First-principles data

Task: estimate the r²SCAN+rVV10 result for Sr3Zn2Sb4 (C2/m).
Answer: elastic constant (C46) 5.4 GPa

Task: estimate the r²SCAN result for CuAl2-type Ta2Ni (I4/mcm).
Answer: energy of formation -0.25 eV/atom

Task: estimate the r²SCAN+D3(BJ) result for Li4HgN2 (R-3m).
Answer: volume 10.9 Å³/atom

Q: What does vdW-DF-cx give for 3R-tantalum diselenide?
A: The lowest optical phonon at the zone centre (negative if imaginary) is 139.2 cm⁻¹.

Task: estimate the HSE result for SrCaNI (R-3m) (remark: without LO-TO splitting).
Answer: top optical phonon 450 cm-1

Task: estimate the r²SCAN result for LiBaF3 (Pm-3m).
Answer: energy of formation -3.80 eV/atom

Q: What does r²SCAN give for ordered Zr0.5Ti0.5FeIrAl (P-4m2)?
A: The bulk over shear modulus is 1.67, the longitudinal sound speed is 6.17 km/s, the transverse sound speed is 3.56 km/s, the mean sound speed is 3.95 km/s, the Debye temperature is 489 K and the minimum lattice thermal conductivity is 1.3 W/(m K).

Task: estimate the GW (G0W0 from r²SCAN) result for Ba8CaSe3Te6 (P31m).
Answer: computed band gap 2.87 eV

Q: What does r²SCAN+rVV10 give for trigonal PtSe2 (0001) deposited on cubic Ta (110)?
A: The work of separation is 2.24 J/m², the shortest distance across is 2.55 Å and the contact potential is 0.00 eV.

Task: estimate the r²SCAN+U result for CrSnVO6 (P42nm).
Answer: rms displacement at 298 K (O, c) 0.065 Å and rms displacement at 298 K (O, perpendicular to c) 0.074 Å

Task: estimate the r²SCAN result for Sr2ZnIrO6 (P-1).
Answer: hole mass (at 17° from [110]) 1.8 m_e, hole mass (at 18° from [1−10]) 1.8 m_e and hole mass (at 8° from the normal to the ab plane) 3.0 m_e

Task: estimate the PET-MAD-S 1.6 (machine-learned potential) result for ordered Cs0.5Rb0.5CaBi (P4mm).
Answer: lowest optical phonon at the zone centre (negative if imaginary) 45.83 cm⁻¹, mean lattice thermal conductivity at 300 K 1.679 W/(m K), lattice thermal conductivity across the c axis at 300 K 2.068 W/(m K), lattice thermal conductivity along the c axis at 300 K 0.901 W/(m K) and mean lattice thermal conductivity at 300 K with a single isotope of each element 1.700 W/(m K)

Q: What does r²SCAN give for Ti4VRu3 (Pmmm)?
A: The electrons per atom (filled shells, Ti 3d) is 2.8, the band centre from the Fermi level (filled shells, Ti 3d) is -2.35 eV, the electrons per atom (filled shells, V 3d) is 3.9, the band centre from the Fermi level (filled shells, V 3d) is -1.80 eV, the electrons per atom (filled shells, Ru 4d) is 7.4 and the band centre from the Fermi level (filled shells, Ru 4d) is -2.90 eV.

Q: What does r²SCAN give for YScPdGa (Amm2)?
A: The quadrupole coupling size (Ga) is 33.1 MHz and the highest NQR line (Ga) is 16.5 MHz.

Q: What does r²SCAN give for BiScO3 (bismuth scandate) (Pnma)?
A: The shear modulus is 76.2 GPa, the Young's modulus is 197 GPa, the Poisson ratio is 0.29, the density is 7.67 g/cm³, the hydrostatic bulk modulus is 160 GPa and the universal anisotropy index is 0.05.

Q: What does r²SCAN+U give for ZrGeMoO6 (P42nm)?
A: The Neel temperature is 35 K, the mean field temperature is 48 K, the Curie Weiss temperature is -49 K, the magnon bandwidth is 13 meV and the fastest magnon speed is 5.5 km/s.